{"compound": "MnGeSe3", "space_group": "P21/m", "system": "at 300 K", "method": "r2SCAN+rVV10", "remark": "metallic, and in good metals electrons carry most of the heat; the lattice part leaves out scattering by electrons, so may be too high", "κL [W m-1 K-1]": 2.5, "lattice thermal conductivity κ_pure of isotopically pure material [W m-1 K-1]": 2.5, "lattice thermal conductivity κL for 100 nm grains [W m-1 K-1]": 1.9, "lattice thermal diffusivity [mm²/s]": 1.4, "isochoric volumetric heat capacity [MJ/(m³ K)]": 1.82, "anharmonic phonon line width in % of frequency (heat-capacity-weighted average)": 2.1}
{"compound": "Mn5Ge2", "space_group": "Ibam", "system": "calculated at 600 K", "method": "DFT-r2SCAN", "remark": "metallic, and in good metals electrons carry most of the heat; the lattice part leaves out scattering by electrons, so may be too high", "κL [W m-1 K-1]": 2.1, "lattice thermal conductivity κ_pure of isotopically pure material [W m-1 K-1]": 2.1, "lattice thermal conductivity κL for 100 nm grains [W m-1 K-1]": 1.9, "lattice thermal diffusivity [mm²/s]": 0.73, "isochoric volumetric heat capacity [MJ/(m³ K)]": 2.80, "anharmonic phonon line width in % of frequency (heat-capacity-weighted average)": 3.9}
{"compound": "Mg2TeSe", "space_group": "Cm", "system": "at 300 K", "method": "r2SCAN+rVV10", "lattice thermal conductivity κL in the a direction [W m-1 K-1]": 8.2, "κ_lat (b axis) [W m-1 K-1]": 11, "lattice thermal conductivity along the c axis [W m-1 K-1]": 8.9}
{"compound": "GeSeS", "space_group": "Pmm2", "system": "calculated at 600 K", "method": "r2SCAN+rVV10", "lattice thermal conductivity κL in the a direction [W m-1 K-1]": 13, "κ_lat (b axis) [W m-1 K-1]": 9.7, "lattice thermal conductivity along the c axis [W m-1 K-1]": 0.58}
{"compound": "Mg(VO)2(PO4)2", "space_group": "P21/c", "system": "at 300 K", "method": "r2SCAN+U", "lattice thermal conductivity κL in the a direction [W m-1 K-1]": 7.9, "κ_lat (b axis) [W m-1 K-1]": 5.3, "lattice thermal conductivity along the c axis [W m-1 K-1]": 4.6}
{"compound": "In5AgSe8", "space_group": "P-42m", "system": "calculated at 600 K", "method": "r2SCAN+rVV10", "κL [W m-1 K-1]": 0.84, "lattice thermal conductivity κ_pure of isotopically pure material [W m-1 K-1]": 0.84, "lattice thermal conductivity κL for 100 nm grains [W m-1 K-1]": 0.71, "lattice thermal diffusivity [mm²/s]": 0.58, "isochoric volumetric heat capacity [MJ/(m³ K)]": 1.45, "anharmonic phonon line width in % of frequency (heat-capacity-weighted average)": 5.1}
{"compound": "Ta2BaO6", "space_group": "C2/m", "system": "calculated at 300 K", "method": "DFT-r2SCAN", "κL [W m-1 K-1]": 4.8, "lattice thermal conductivity κ_pure of isotopically pure material [W m-1 K-1]": 4.8, "lattice thermal conductivity κL for 100 nm grains [W m-1 K-1]": 3.3, "lattice thermal diffusivity [mm²/s]": 2.3, "isochoric volumetric heat capacity [MJ/(m³ K)]": 2.03, "anharmonic phonon line width in % of frequency (heat-capacity-weighted average)": 2.3}
{"compound": "ZrScCuSe4", "space_group": "Imma", "system": "calculated at 300 K", "method": "DFT-r2SCAN", "κL [W m-1 K-1]": 3.8, "lattice thermal conductivity κ_pure of isotopically pure material [W m-1 K-1]": 3.9, "lattice thermal conductivity κL for 100 nm grains [W m-1 K-1]": 2.2, "lattice thermal diffusivity [mm²/s]": 2.3, "isochoric volumetric heat capacity [MJ/(m³ K)]": 1.69, "anharmonic phonon line width in % of frequency (heat-capacity-weighted average)": 2.4}
{"compound": "Cr8ZnCu3Se16", "space_group": "R3m", "system": "calculated at 300 K", "method": "DFT-r2SCAN", "remark": "metallic, and in good metals electrons carry most of the heat; the lattice part leaves out scattering by electrons, so may be too high", "lattice thermal conductivity κL in the a direction [W m-1 K-1]": 10, "κ_lat (b axis) [W m-1 K-1]": 10, "lattice thermal conductivity along the c axis [W m-1 K-1]": 11}
{"compound": "Gd2ZnTiO6", "space_group": "P21/c", "system": "at 300 K", "method": "DFT-r2SCAN", "lattice thermal conductivity κL in the a direction [W m-1 K-1]": 3.7, "κ_lat (b axis) [W m-1 K-1]": 3.3, "lattice thermal conductivity along the c axis [W m-1 K-1]": 3.7}
{"compound": "Ga(SO4)F", "space_group": "C2/c", "system": "at 600 K", "method": "DFT-r2SCAN", "κL [W m-1 K-1]": 2.3, "lattice thermal conductivity κ_pure of isotopically pure material [W m-1 K-1]": 2.3, "lattice thermal conductivity κL for 100 nm grains [W m-1 K-1]": 2.1, "lattice thermal diffusivity [mm²/s]": 0.73, "isochoric volumetric heat capacity [MJ/(m³ K)]": 3.19, "anharmonic phonon line width in % of frequency (heat-capacity-weighted average)": 5.7}
{"compound": "Li3NaSi6", "space_group": "Pnma", "system": "calculated at 600 K", "method": "DFT-r2SCAN", "κL [W m-1 K-1]": 1.6, "lattice thermal conductivity κ_pure of isotopically pure material [W m-1 K-1]": 1.6, "lattice thermal conductivity κL for 100 nm grains [W m-1 K-1]": 1.5, "lattice thermal diffusivity [mm²/s]": 0.72, "isochoric volumetric heat capacity [MJ/(m³ K)]": 2.27, "anharmonic phonon line width in % of frequency (heat-capacity-weighted average)": 5.8}